Simulation summary

Within mTASK, orthorhombic Li5NBr2 (Immm, #71) (+1.5% biaxial strain in the (001) plane) is found to have a computed band gap of 4.74 eV.